Simulation summary

When CdCN2 (R-3m) (+1.5% uniaxial strain along [11-20], other dimensions held) is calculated with optB86b-vdW, the energy difference ΔE with respect to the unstrained lattice is 0.727 meV atom⁻¹ and the σ (uniaxial, tension positive) is 1.672 GPa.
We ran r2SCAN on GdAl3(BO3)4 (R32) and found that its centroid of the Gd-projected phonon DOS is 127 cm-1, its centroid of the Al-projected phonon DOS is 418 cm-1, its centroid of the B-projected phonon DOS is 916 cm-1 and its centroid of the O-projected phonon DOS is 550 cm-1.
When Al5As3In2Sb4 (R3m) (at 1 GPa) is calculated with LC-ωPBE+SOC, the volume per atom is 26.5 A^3/atom.
When CdMg30O32Zn (P4/mmm) is calculated with r2SCAN, the minimum Mg–O interatomic distance is 2.00 angstrom, the minimum Zn–O interatomic distance is 2.00 angstrom and the minimum Cd–O interatomic distance is 2.22 angstrom.